Simulation summary

Al₂Be₃C₃ [Cm], (401̄) slab by r2SCAN (remark: may be polar) => surface energy σ 1.84 J/m2
Pd₂CaO₄ [I4₁/a], (110) slab by r2SCAN => surface energy σ 1.21 J/m2